First-principles data

MgZnSi2As4 in I-4, Mn on Si's site | r2SCAN, against HSE06's band edges | defect's donor level, below the conduction-band bottom: 1.57 eV | defect's acceptor level, above the valence-band top: 0.54 eV | defect's deepest level, from the nearer band edge: 0.70 eV | peak of the defect's emission: 1.04 eV | defect's classical barrier to capture: 3.44 eV
Be2TeSe in I-42d, interstitial H | r2SCAN, against HSE06's band edges | defect's donor level, below the conduction-band bottom: 1.83 eV | defect's acceptor level, above the valence-band top: 1.13 eV | defect's deepest level, from the nearer band edge: 1.13 eV | formation energy of interstitial H⁺ at the valence-band top: 1.28 eV
ordered AlAs₀.₅P₀.₅ in No. 115, Fe in an interstitial position | r2SCAN, against HSE06's band edges | defect's donor level, below the conduction-band bottom: 0.42 eV | defect's deepest level, from the nearer band edge: 0.42 eV
MgB₉N in No. 166, Fe in an interstitial position | r2SCAN, against HSE06's band edges | defect's donor level, below the conduction-band bottom: 1.12 eV | defect's deepest level, from the nearer band edge: 1.12 eV
Ag2SnTe2S in Cmc21, interstitial Ni | r2SCAN+rVV10, against HSE06's band edges | defect's donor level, below the conduction-band bottom: 0.19 eV | defect's deepest level, from the nearer band edge: 0.19 eV
hexagonal gallium sesquisulfide in No. 169, S-site Sb | r2SCAN, against HSE06's band edges | defect's donor level, below the conduction-band bottom: 1.55 eV | defect's acceptor level, above the valence-band top: 2.40 eV | defect's deepest level, from the nearer band edge: 1.38 eV